Calculated properties

AmKCs2Br6 (#225) was studied in r2SCAN+rVV10, where its cell volume V (Z = 4) equals 1629 Å³. Sn3Ca9Si4O16I8 (#1) was studied in r2SCAN+rVV10, where its cell volume V (40 atoms) equals 782.4 Å³ and its volume per atom equals 19.56 Å³.